DFT results

Q: What does GGA-PBEsol give for GaCoMn2 (#216) (remark: doubtful)?
A: The conventional cell volume is 184.0 Å³ and the number of atoms in the cell is 16.

Q: What does r²SCAN give for NaAsP2O8 (C2/m)?
A: The conventional cell volume is 280.3 Å³ and the number of atoms in the cell is 24.

Q: What does r²SCAN give for ScZnO2 (#160)?
A: The conventional cell volume (hexagonal axes) is 2993 Å³ and the number of atoms in the cell is 240.

Task: estimate the MS0 result for Pd4MnSc5 (#123).
Answer: conventional cell volume 181.6 Å³ and number of atoms in the cell 10